Boltzmann transport with scattering in proportion to the density of states (r²SCAN's bands fitted to HSE06's, with spin-orbit coupling) run on Ba3GeO (Pm-3m), temperature: 300, bands: hse06, doping: 20 finished: Seebeck coefficient at 300 K and an electron concentration of 10²⁰ cm⁻³ with a scattering rate proportional to the density of states = -17 μV/K, thermoelectric power for 10²⁰ holes/cm³ at 300 K in the DOS scattering model = 2 μV/K
rVV10 run on Ga4Al2P3As3 (P-4m2) (remark: doubtful) finished: electron effective mass m* = 0.11 m0
r²SCAN+rVV10 run on Ba2LaAlS5 (Cmc21) finished: n(Ba 5p) per atom summed over filled states = 6.0, occupied Ba 5p band centre relative to the VBM = -11.53 eV, n(La 5d) per atom summed over filled states = 1.8, n(La 4f) per atom summed over filled states = 0.2, occupied La 4f band centre relative to the VBM = -0.80 eV, n(Al 3p) per atom summed over filled states = 1.7
HSE06 run on AgBiO(AsO4) (C2/c) finished: computed E_gap = 0.00 eV
r2SCAN run on Mg2OSe (Pmmn) finished: strongest infrared line wavenumber = 478 cm^-1, intensity of the strongest IR band = 685 km/mol, combined IR intensity of all vibrational modes = 2521 km/mol, highest infrared-active longitudinal optical mode frequency = 617 cm^-1
r²SCAN+U shifted to the HSE06 gap run on MnO(OH) (Pnma) finished: long-wavelength limit of the optical refractive index n∞ = 2.05, high-frequency dielectric constant = 4.20, real refractive index (589 nm) = 2.13, birefringence Δn at long wavelengths = 0.315, double refraction for 589 nm light = 0.358, Abbe number = 16; vs experiment: MnO(OH) (manganite, P21/c): refractive index = 2.24 (at 589 nm, anisotropic crystal), size of the birefringence = 0.28 (at 589 nm)
r2SCAN run on MgPd8 (I4/mmm) finished: hyperbolic bandwidth = 0.00 eV, mean imaginary part of the interband dielectric function from 800 to 2500 nm = 44
r2SCAN run on CuAg2 (P4/nmm) finished: absorptive part of the interband relative permittivity at 3 eV = 3.6, absorptive part of the interband relative permittivity at 5 eV = 4.2
r²SCAN with HSE06 band edges run on BaPdSc2Se4 (Cmcm), scandium vacancy, defect formation energy minimized over growth conditions (remark: further charges may be stable) finished: defect formation energy at mid-gap = -0.11 eV
r2SCAN run on YZr5N6 (C2/m) finished: magnetic moment per atom = 0.00 Bohr magnetons per atom
PBE0 run on Sr4CaO5 (I4/m) finished: static dielectric constant = 19.4
r2SCAN run on BeZnSi2As4 (I-4) finished: in-plane electron effective mass m*ab = 0.37 m0, electron effective mass along the c axis = 0.31 m0